Calculated properties

Task: estimate the r2SCAN+rVV10 result for HfPbS3Te (space group #156).
Answer: lowest optical phonon at the zone centre (negative if imaginary) 13.13 cm⁻¹

Q: What does r2SCAN give for In6PAs5 (space group P3m1)?
A: The lowest optical phonon at the zone centre (negative if imaginary) is 29.01 cm⁻¹, the mean lattice thermal conductivity at 300 K is 23.80 W/(m K), the lattice thermal conductivity across the c axis at 300 K is 25.41 W/(m K) and the mean lattice thermal conductivity at 300 K with a single isotope of each element is 23.84 W/(m K).

Q: What does PBEsol give for Cu2Ga2Se3Te (space group #5)?
A: The lowest optical phonon at the zone centre (negative if imaginary) is 60.12 cm⁻¹.

Task: estimate the PBEsol result for Co3Ag2Ru3 (space group #156) (with the lattice vectors of Co3Ag2Cu3) (remark: doubtful).
Answer: lowest optical phonon at the zone centre (negative if imaginary) 47.21 cm⁻¹

Task: estimate the PBEsol result for Cu2Zn4AlSi (space group #187).
Answer: lowest optical phonon at the zone centre (negative if imaginary) 47.45 cm⁻¹

Q: What does r2SCAN give for MoInO4 (space group Cmmm)?
A: The lowest optical phonon at the zone centre (negative if imaginary) is -56.93 cm⁻¹.

Q: What does r2SCAN give for ZnAg2SiTe4 (space group #121)?
A: The lowest optical phonon at the zone centre (negative if imaginary) is 36.15 cm⁻¹, the mean lattice thermal conductivity at 300 K is 1.470 W/(m K), the lattice thermal conductivity across the c axis at 300 K is 1.623 W/(m K), the lattice thermal conductivity along the c axis at 300 K is 1.165 W/(m K) and the mean lattice thermal conductivity at 300 K with a single isotope of each element is 1.501 W/(m K).

Task: estimate the PET-OMat-S (machine-learned potential) result for KBeSb (space group #194).
Answer: lowest optical phonon at the zone centre (negative if imaginary) 44.27 cm⁻¹